DFT results

We ran r²SCAN+rVV10 on ScSnTe [P4/nmm] and found that its nearest neighbours (Sn–Sn) is 2.88 Å and its nearest neighbours (Sc–Te) is 3.01 Å.